First-principles data

Mo2PtCo5 (Amm2)
functional: DFT-PBEsol
cell volume V (16 atoms): 189.5 Å³
volume per atom: 11.85 Å³

SbSCl7 (P-1)
functional: r²SCAN+D4
cell volume V: 516.2 Å³
number of formula units Z: 2

Ga<sub>2</sub>Al<sub>2</sub>P<sub>3</sub>N (#160)
functional: rev-vdW-DF2
cell volume V (hexagonal axes, Z = 3): 436.9 Å³
volume per atom: 18.20 Å³

Ge<sub>5</sub>O<sub>8</sub> (#14)
functional: DFT (r2SCAN)
cell volume V (Z = 2): 296.4 Å³

Ti<sub>5</sub>Si<sub>2</sub>Bi<sub>2</sub> (#64)
functional: DFT (r2SCAN)
cell volume V (36 atoms): 657.7 Å³
volume per atom: 18.27 Å³

KRbCd<sub>2</sub>F<sub>6</sub> (#225)
functional: DFT-PBEsol
cell volume V (40 atoms): 685.9 Å³

CaZn<sub>2</sub>Sb<sub>2</sub> (#164)
functional: PET-OMat-S (machine-learned potential)
cell volume V (5 atoms): 130.9 Å³

Mg<sub>2</sub>Cu (#70)
functional: r²SCAN+rVV10
cell volume V (48 atoms): 844.8 Å³

Li<sub>3</sub>AgAl<sub>4</sub>O<sub>8</sub> (#166)
functional: DFT-PBEsol
cell volume V (hexagonal axes): 487.3 Å³
number of formula units Z: 3

Pt<sub>3</sub>PdS<sub>8</sub> (#166)
functional: PET-MAD-S 1.6+D3(BJ) (machine-learned potential)
cell volume V (hexagonal axes): 681.6 Å³
number of formula units Z: 3

Hf<sub>7</sub>Mo (#123)
functional: MS0
cell volume V: 166.1 Å³
number of atoms in the cell: 8
volume per atom: 20.76 Å³

Cu<sub>2</sub>GeTe<sub>2</sub>Se (#36)
functional: DFT (r2SCAN)
cell volume V: 600.0 Å³
number of formula units Z: 4

niobium disulfide (#190)
functional: r²SCAN+rVV10
cell volume V: 1598 Å³
number of atoms in the cell: 78

Mg<sub>3</sub>Y<sub>4</sub>Sn (#166)
functional: DFT-PBEsol
cell volume V (hexagonal axes, 24 atoms): 621.7 Å³
volume per atom: 25.90 Å³

Sr<sub>2</sub>CrWO<sub>6</sub> (#87)
functional: r²SCAN+U
cell volume V (Z = 2): 243.0 Å³

HfTi2N3 (P-3m1)
functional: DFT (r2SCAN)
cell volume V: 61.43 Å³
number of atoms in the cell: 6

Ta<sub>10</sub>MoW (#2)
functional: hybrid DFT (HSE06)
cell volume V: 212.0 Å³
number of atoms in the cell: 12

HfSn2SiO8 (Cmmm)
functional: MACE-MPA-0 (machine-learned potential)
cell volume V: 273.0 Å³
number of atoms in the cell: 24

CaBiO<sub>3</sub> (#14)
functional: r²SCAN+rVV10
cell volume V: 284.4 Å³
number of formula units Z: 4

TaRe<sub>2</sub>S<sub>4</sub>Se<sub>2</sub> (#156)
functional: r²SCAN+D3(BJ)
cell volume V: 181.0 Å³
number of atoms in the cell: 9

cobalt ferrite (#227)
functional: MACE-MPA-0 (machine-learned potential)
cell volume V: 635.7 Å³
number of atoms in the cell: 56
volume per atom: 11.35 Å³

full-Heusler YbNi<sub>2</sub>Sn
functional: DFT (r2SCAN)
cell volume V (16 atoms): 260.8 Å³

Sn4S4Te3Se (Pm)
functional: r²SCAN+D3(BJ)
cell volume V: 326.3 Å³
number of formula units Z: 1

In<sub>3</sub>BAs<sub>4</sub> (#25)
functional: MACE-MPA-0 (machine-learned potential)
cell volume V: 203.0 Å³
number of formula units Z: 1
volume per atom: 25.38 Å³

AgCuBr<sub>2</sub> (#160)
functional: revPBE
cell volume V (hexagonal axes, Z = 3): 348.1 Å³
volume per atom: 29.01 Å³

LaTlSn2 (P4/mmm)
functional: r²SCAN+rVV10
cell volume V: 110.3 Å³
number of formula units Z: 1

Ni<sub>6</sub>MnO<sub>8</sub> (#65)
functional: r²SCAN+U
cell volume V (Z = 2): 289.2 Å³

CuRhTe<sub>4</sub> (#10)
functional: r²SCAN+D4
cell volume V: 150.0 Å³
number of atoms in the cell: 6

RbInO<sub>2</sub> (#166)
functional: SevenNet-0 (machine-learned potential)
cell volume V (hexagonal axes, Z = 3): 194.5 Å³

Re<sub>4</sub>Se<sub>5</sub>Te<sub>3</sub> (#156)
functional: PBE+D3(BJ)
cell volume V: 251.2 Å³
number of formula units Z: 1

CdZn2O3 (Immm)
functional: DFT-PBEsol
cell volume V: 130.8 Å³
number of formula units Z: 2

L10 NiCu
functional: BLYP
cell volume V (Z = 1): 23.58 Å³
volume per atom: 11.79 Å³